DFT results

Crystal	Space group	Theory	Remark	Result
TbInZrS5	P-1	r2SCAN+rVV10	4f moments left out	net moment per formula unit 0.00 μB
CuNOF4	#9	HSEsol	-	net moment per formula unit 0.00 μB
Pt2Ni3	#166	optB88-vdW	other calculations of this phase find no net moment	net moment per formula unit 2.43 μB
Cs2LiSbCl6	Fm-3m	r2SCAN+rVV10	-	net magnetic moment 0.00 μB/formula unit
TlHoTe2	#166	DFT (r2SCAN)	4f moments left out	total spin moment 0.00 μB per formula unit
La6Pd7Bi6	#21	DFT (r2SCAN)	-	magnetic moment 0.00 μB/formula unit
MgPdGa2	#63	DFT (r2SCAN)	-	total magnetic moment 0.00 μB per formula unit
BaGdCl5	C2/c	r2SCAN+rVV10	the magnetic order is undecided	magnetic moment per formula unit 7.0 μB
NaLiMgTe2	P3m1	r2SCAN+rVV10	-	magnetic moment 0.00 μB/formula unit
FePt2	#139	DFT (r2SCAN)	-	magnetic moment 3.85 μB/formula unit
tin arsenide	#194	DFT (r2SCAN)	-	total magnetic moment 0.00 μB/formula unit
orthorhombic barium hydride	-	DFT (r2SCAN)	-	net magnetic moment 0.00 μB per formula unit